| Crystal | Space group | Functional | Result |
|---|---|---|---|
| B2 PdAl | - | MS2 | unit cell volume 28.40 Å³; number of formula units Z 1 |
| cubic SrZrO₃ | - | revTPSS | unit cell volume 72.05 Å³; number of formula units Z 1; volume per atom 14.41 Å³ |
| Au₅CoSn₆ | P-3m1 | PBEsol | cell volume (Z = 1) 255.1 Å³ |
| MgSiN₂ | R3m | PET-OMAD-S (machine-learned potential) | volume of the conventional unit cell (hexagonal axes, Z = 3) 130.6 Å³ |
| Co2Ga2Ge | P-3m1 | PBEsol | unit cell volume (Z = 1) 66.00 Å³ |
| MoTa2W3 | Cmm2 | r²SCAN | cell volume V 197.7 Å³; number of formula units Z 2; volume per atom 16.47 Å³ |
| TcP₂O₇ | P2₁ | r²SCAN | unit cell volume 263.8 Å³; number of atoms in the cell 20 |
| La₄Pt₃Te | Cmcm | r²SCAN+rVV10 | unit-cell volume (Z = 4) 869.8 Å³ |
| ZrGeSi₄O₁₂ | C222 | r²SCAN | unit cell volume (36 atoms) 564.6 Å³; volume per atom 15.68 Å³ |
| Rb₃KMg₂Pb₂ | Pm | AM05 | unit cell volume 340.4 Å³; number of atoms in the cell 8 |
| K2NiF4-type Ba₂RuO₄ | - | r²SCAN | unit-cell volume (Z = 2) 214.3 Å³ |
| cubic BaCl₂ | Fm-3m | PBEsol | unit cell volume (12 atoms) 376.9 Å³ |
| Ca₃NSb | Pm-3m | PBE | cell volume V 115.1 Å³; number of atoms in the cell 5 |
| ilmenite-type ZnSiO₃ | R-3 | PBEsol | volume of the conventional unit cell (hexagonal axes, Z = 6) 269.9 Å³ |
| HfZrSn₃S₅Se₅ | P3m1 | PBE+D3(BJ) | conventional cell volume 354.6 Å³; number of atoms in the cell 15 |
| Pd3Sn2 | Ibam | r²SCAN | volume of the unit cell (Z = 4) 375.0 Å³ |
| Co3SiGe2 | P-3m1 | PET-OMat-S (machine-learned potential) | cell volume V 71.77 Å³; number of atoms in the cell 6 |
| Na₂TiO₃ | Cmc2₁ | r²SCAN | unit-cell volume 345.6 Å³; number of formula units Z 4 |
| SnO₂ | P3₁21 | MACE-MPA-0 (machine-learned potential) | cell volume V (9 atoms) 174.2 Å³; volume per atom 19.35 Å³ |
| Er4Co2P5 | P-3m1 | PBE | cell volume V 206.6 Å³; number of atoms in the cell 11; volume per atom 18.78 Å³ |
| Ni3CuAl2 | P4/mmm | r²SCAN | cell volume 68.55 Å³; number of formula units Z 1 |
| ZnIn₆GeN₈ | P3m1 | PBE | cell volume V 239.7 Å³; number of atoms in the cell 16; volume per atom 14.98 Å³ |
| YZrF₆ | Fm-3m | vdW-DF-cx | cell volume V 625.4 Å³; number of formula units Z 4 |
| Y₂GeO₅ | C2/c | r²SCAN | volume of the conventional unit cell (64 atoms) 904.3 Å³; volume per atom 14.13 Å³ |